First-principles data

- calcium gold germanide (Ca2Au6Ge3) (P-62m): r²SCAN bulk modulus 82 GPa
- Cs2HgSbCl6 (Fm-3m): r2SCAN+rVV10 shear modulus 8 GPa, Young's modulus 22 GPa
- lithium copper nickel oxide (Li3Cu4NiO8) (C2/m): r2SCAN+U nearest neighbours (Cu–O) 1.86 Å, nearest neighbours (Ni–O) 1.89 Å, nearest neighbours (Li–O) 2.06 Å
- NbGa3 on GaP(001): r²SCAN interface energy 0.89 J/m²
- MgAl2Se4/MoTeS heterobilayer: r2SCAN+rVV10 with HSE06 band edges (remark: this method failed a lab check: barrier for holes) hole barrier from the lower sheet into the upper -0.822 eV
- BaAg2Au intermetallic (R-3m): r²SCAN reflectance (450 nm) 49 %, reflectance (550 nm) 55 %, reflectance (633 nm) 60 %, reflectance (650 nm) 60 %
- kiddcreekite (Cu6SnWS8), at 600 K: r²SCAN median free path (heat carriers) 62 nm, median speed (heat carriers) 1.9 km/s, median lifetime (heat carriers) 28 ps
- TiTa3N4 (Pm-3m): r²SCAN states at Fermi level with spin-orbit coupling 0.42 per eV per atom, cohesive energy with spin-orbit coupling 7.02 eV/atom
- InB3N4 (11-20) surface (P3m1), 5.5 Å film: HSE06 (remark: doubtful: the cells may differ in a second way, such as a distortion that only some of them made, so their differences needn't come from the stated change) surface energy -2.12 J/m²
- cesium manganese indium bromide (CsMnIn2Br5) (I4/mcm): r2SCAN+U+rVV10 formation energy -1.20 eV per atom
- andalusite (Al2SiO5), Cl incorporated on the O sublattice, site 4g at 0.42 0.64 0: r2SCAN with HSE06 band edges transition level above valence band (+1/-1) 4.69 eV, transition level below conduction band (+1/-1) 2.14 eV
- wolframite-type GaTaO4 (0 1 0) surface: r²SCAN surface ionization energy 7.65 eV